Simulation summary

crystal; symmetry; system; method; electronic specific-heat coefficient γ [mJ/(mol K²)]
cubic ZnHfPtPd; F-43m, No. 216; -; PBEsol+DMFT; 4.840
CrMoCN; P-3m1; -; PBEsol+DMFT; 4.240
rhombohedral Ba2RhAu; R3m, No. 160; -; PBEsol+DMFT; 5.220
ZrNbFe3Co; R3m; -; PBEsol+DMFT; 37.134
Ru4ZnGa5; P4/mmm; -; PBEsol+DMFT; 17.50
rhombohedral TiWCSi; R3m, No. 160; -; PBEsol+DMFT; 7.696
monoclinic MgCuF6; C2/m, No. 12; -; PBEsol+DMFT; 20.216
tetragonal CaCoNiGe2; I-4m2, No. 119; (001) biaxial strain, ε = -3%; PBEsol+DMFT; 12.095
monoclinic La4CuO7; C2/m, No. 12; -; PBEsol+DMFT; 2.51
hexagonal FeCoAs; P-62m, No. 189; -; PBEsol+DMFT; 40.74
hexagonal ZrVSi; P-62m, No. 189; -; PBEsol+DMFT; 26.397
orthorhombic Ti2Pt3; Cmcm, No. 63; -; PBEsol+DMFT; 7.325